{"formula": "AgBS2", "sg": "I-42d", "case": "hole carriers", "xc": "r2SCAN with spin–orbit coupling", "highest power factor over relaxation time (300 K) [×10¹⁰ W/(m K² s)]": 28, "highest power factor over relaxation time (600 K) [×10¹⁰ W/(m K² s)]": 69, "highest power factor over relaxation time (900 K) [×10¹⁰ W/(m K² s)]": 95}
{"formula": "C24H24CoN6O4", "sg": "P-1", "xc": "r2SCAN+rVV10", "energy above hull [meV/atom]": 187, "cohesive energy [eV/atom]": 5.02, "density [g/cm³]": 1.69}
{"formula": "Bi2ClInS4(10-1)", "sg": "C2/m", "case": "S termination above S and Bi, from the bulk band edges", "xc": "r2SCAN+rVV10", "surface electron affinity [eV]": 4.90}
{"formula": "cesium thallium nickel telluride (Cs3TlNi2Te4)", "sg": "Cmcm", "xc": "DFT (r2SCAN)", "net moment [μB/atom]": 0.00}